## Nb3 Ru1 (Pm-3n, cubic)
r²SCAN results
elastic tensor component C11: 394 GPa
elastic tensor component C12: 131 GPa
elastic tensor component C44: 55.2 GPa